First-principles data

| compound | symmetry | functional | n(0) | high-frequency relative permittivity | optical constant n at 589 nm | Δn(λ → ∞) | 589 nm birefringence | direct optical absorption onset E_onset at 1 μm⁻¹ [eV] |
|---|---|---|---|---|---|---|---|---|
| Cu2ZnSiTeSe3 | Cm | r2SCAN shifted to the HSE06 gap | 2.85 | 8.14 | 3.23 | 0.123 | 0.236 | 1.48 |